Calculated properties

| formula | space group | theory | ΔE_f [eV per atom] | observed |
|---|---|---|---|---|
| ZnGa2O4 | Pbam | r²SCAN | -1.88 | - |
| ScInS3 | Cm, monoclinic | MACE-MPA-0 (machine-learned potential) | -1.18 | - |
| chalcopyrite CuAlSe2 | - | HSE06 | -0.81 | - |
| KTlTe3 | Cc, monoclinic | r2SCAN+rVV10 | -0.53 | - |
| MoVN2 | P-6m2, hexagonal | optB86b-vdW | -0.86 | - |
| Na2BaSiSe4 | I-42m, tetragonal | r²SCAN | -1.36 | - |
| Mg2Zn | Fm-3m | r²SCAN | 0.06 | - |
| Zr3AlN | Cmcm | r2SCAN+rVV10 | -1.12 | - |
| AuAg2Sb | P-3m1, trigonal | PBEsol | 0.10 | - |
| cubic Zn3N2 | - | HSE06 | 0.06 | formation enthalpy -22.2 kJ/mol (cubic D5_3 type, 298 K) |
| Rb2Pb2Se3 | I2_13, cubic | r2SCAN+rVV10 | -0.89 | - |
| TlOCl | C2/m, monoclinic | r2SCAN+rVV10 | -0.88 | - |